crystal	symmetry	system	method	remark	result
Ag₂TeO₄	Fddd	-	DFT (r2SCAN)	-	D(EF) with spin-orbit interaction 0.06 per eV per atom
MgAl₂O₄ spinel	-	N substitutional on O (N_O)	hybrid DFT (HSE06)	-	transition level ε(3+/2+) measured from the VBM 0.92 eV; transition level ε(3+/2+) measured down from the CBM 6.25 eV; transition level ε(2+/+) measured from the VBM 1.31 eV; transition level ε(2+/+) measured down from the CBM 5.87 eV; transition level ε(+/0) measured from the VBM 1.56 eV; transition level ε(+/0) measured down from the CBM 5.62 eV
Dy₂AlGe₂	P4/mbm	-	DFT (r2SCAN)	-	abs. cross section per particle volume (small sphere in water, 400–700 nm) 10 μm²/μm³; abs. cross section per particle volume (small sphere in water, 700–1350 nm) 4.5 μm²/μm³
IrGa4Al	I4/mcm	-	PET-MAD-S 1.6 (machine-learned potential)	-	bulk modulus 102 GPa
Ta3Nb6Mo	P21/m	-	PBEsol+DMFT at 600 K with a fixed double counting	-	minimum of the magnetic-ion character at the VBM and at the CBM (DMFT, 0 if gapless or if the gap is set by a wide band) 0.00 %
Pd4Pt2Au3	C2/m	-	DFT (r2SCAN)	-	unscreened Drude plasma frequency ħω_p 4.78 eV; minimum unscreened ħω_p over polarizations 4.04 eV; −Re(ε)/Im(ε) at a wavelength of 633 nm 0.72; fraction of incident sunlight absorbed by an opaque specimen 28 %; visible light transmittance of a 10 nm film 24 %; spectral width of the indefinite-permittivity range 0.00 eV
amorphous La-Si-Ti-O (cation ratio La:Si:Ti = 46:35:19)	-	-	r2SCAN+rVV10	a learned potential made the glass	ρ 4.74 g cm⁻³
Cu₂MoSe₄	P4̄2m	interstitial Se (Seᵢ)	hybrid DFT (HSE06)	-	transition level ε(+/0) measured from the VBM 0.39 eV; transition level ε(+/0) measured down from the CBM 0.96 eV
In₄AlP₄As	Imm2	-	DFT (PBEsol)	-	hole effective mass mh* harmonically averaged over directions 0.144 m₀; GH 33.37 GPa; Young's modulus (Voigt–Reuss–Hill average) 86.04 GPa; ν_VRH 0.289; empirically estimated Vickers hardness 5.039 GPa
CaPa2F11	Ibam	-	DFT (r2SCAN)	-	magnetization 0.048 T; spin polarisation P(EF) 100 %
2H-WSe2	P63/mmc	Zn on W's site	DD-RSH-CAM	further charges may be stable	zero-phonon energy for electron capture at a centre of charge 0 1.14 eV; E_rel (e⁻ capture at q = 0) 0.05 eV; luminescence peak if a centre of charge 0 captures an electron radiatively 1.09 eV; luminescence band width at room temperature for capture of an electron by the defect with charge 0 0.12 eV
A-site-ordered spinel CuInCr₄Se₈	-	-	DFT (r2SCAN)	may be too low, without LO-TO splitting	highest lattice vibrational frequency 292 cm^-1